Computed values

formula & method & electronic specific heat coefficient Cel/T [mJ/(mol K²)] \\
\hline
rutile vanadium(IV) oxide (VO2) & PBEsol+DMFT & 17.943 \\